Calculated properties

Pt2CuGe [Fmmm] by r2SCAN meta-GGA → interband ε2 averaged over 800–2500 nm 35
triclinic BAsO3 [P-1, triclinic] by r2SCAN+rVV10 → second-order elastic constant C45 7.5 GPa, second-order elastic constant C46 -0.8 GPa, second-order elastic constant C56 1.7 GPa
orthorhombic Am2LiCsO4 [Cmcm, orthorhombic] by r2SCAN meta-GGA → 5p-projected electron count per Cs site in the occupied bands 5.8, occupied Cs 5p band centre relative to EF -9.57 eV, 6d-projected electron count per Am site in the occupied bands 1.3, occupied Am 6d band centre relative to EF -4.32 eV, 5f-projected electron count per Am site in the occupied bands 6.3, occupied Am 5f band centre relative to EF -1.00 eV
zirconium silicon selenide (001)/lutetium oxide (100) stack by r2SCAN+rVV10 (remark: this method failed a lab check: work of separation) → work of separation per unit area 1.17 J m⁻²
RbNaCdO2 [C2/c], (001) surface, 9.6 Å film by HSE06 hybrid DFT → theoretical direct band gap 2.486 eV
orthorhombic GaTa3Si [Cmmm, orthorhombic] by r2SCAN meta-GGA → ωp 3.12 eV, r.m.s. Fermi speed 4.46 ×10⁵ m/s, ρλ 24.5 ×10⁻¹⁶ Ω m², smallest intraband plasma frequency 2.88 eV, highest plasma frequency ωp in any direction 3.25 eV, ρλ product along the best axis 24.0 ×10⁻¹⁶ Ω m²
monoclinic TcTl2Br4Cl2 [C2/m, monoclinic] by r2SCAN+rVV10 shifted to the HSE06 gap → long-wavelength refractive index 2.29, high-frequency dielectric constant 5.25, n(589 nm) 2.48, birefringence Δn at long wavelengths 0.064, optical birefringence at 589 nm 0.097, threshold energy for direct absorption of 1 per micrometer 2.61 eV
GeSi4Se6 [F-43m] by r2SCAN meta-GGA → rigidity modulus 26 GPa, modulus of elasticity 63 GPa
Ti6Co5Zn [Immm] by r2SCAN meta-GGA → cell volume per atom 13.7 Å³ per atom
NdEr3S6 [P21/m], S vacancy, site 2e at 0.48 0.25 0.11, in the growth that favours it most by r2SCAN with HSE06 band edges (remark: further charges may be stable) → formation energy (EF = Eg/2) 0.13 eV
Al5N2As2Sb [R3m] by DFT (PBEsol) → formation energy -0.30 eV atom⁻¹
rhombohedral GdFrS2 [R-3m, rhombohedral] by r2SCAN+rVV10 shifted to the HSE06 gap → refractive index perpendicular to the c axis at 589 nm 2.36, refractive index at 589 nm for light polarized along c 2.29
SmSI (0001)/tin dioxide (100) stack by r2SCAN+rVV10 → work of separation per unit area 0.19 J m⁻², shortest interatomic distance across the interface 3.17 Å, dipole potential step across the interface -0.27 eV
monoclinic C7H8KNO3 [P21/c, monoclinic] by r2SCAN+rVV10 → effective mass of electrons 31.00 mₑ
triclinic KCsSiOSe2 [P-1, triclinic] by r2SCAN+rVV10 shifted to the HSE06 gap → threshold energy for direct absorption of 1 per micrometer 4.11 eV, theoretical optical absorption onset relative to Eg 0.43 eV, threshold energy for direct absorption of 10 per micrometer 4.69 eV, linear absorption coefficient (direct transitions, 589 nm) 0.00 per μm, η_max of an ideal 0.5 μm thick solar cell (direct transitions only) 0.0 %
monoclinic WMoHf2S4Te4 [Cm, monoclinic] by rev-vdW-DF2 → density of states N(E) averaged over approximately EF ± 0.4 eV 0.431 states/eV per atom, mixing energy relative to HfMoS2Te2 and HfWS2Te2 in the P3m1 structure -1.755 meV atom⁻¹
double perovskite ReDyBa2O6 by r2SCAN meta-GGA → bulk modulus divided by modulus of rigidity 2.24, longitudinal sound velocity vL 5.56 km/s, vt 2.94 km/s, Debye sound velocity vD 3.29 km/s, θD 399 K, minimum lattice thermal conductivity κ_min 1.1 W m⁻¹ K⁻¹
rhombohedral Np3LiRb3S8 [R-3m, rhombohedral] by HSE06 hybrid DFT → theoretical direct gap Eg^dir 2.31 eV
monoclinic Al4SrO7 [C2/c, monoclinic], Al 2p, reference: aluminium, in space group 225 by r2SCAN meta-GGA → EB referred to the valence-band maximum (VBM) 72.04 eV, core-level ΔEb -0.66 eV, core-level shift excluding final-state screening -3.44 eV, BE shift due to core-hole screening 2.78 eV
CrN2 [P63/mmc], (0001) surface, ending in N over Cr, from the bulk band edges by HSE06 hybrid DFT → CBM depth below vacuum 6.45 eV
orthorhombic Bi3RhSr [Pmn21, orthorhombic] by r2SCAN+rVV10 → position of the reflectivity dip 520 nm, reflectance at the dip 49 %
Li2Mg3GeSi [R3m] by r2SCAN meta-GGA → in-plane (ab) electron effective mass 0.28 mₑ, electron mass parallel to the c-axis 0.33 mₑ
monoclinic Sn3Mg2O8 [C2/m, monoclinic] by DD-RSH-CAM → theoretical E_gap 5.92 eV
interface between largely disordered OsZr and a-HfO2, interfacial oxygen 2 nm⁻² by r2SCAN meta-GGA (remark: a learned potential made the glass; this method failed its lab check) → effective gate work function φm,eff 3.919 eV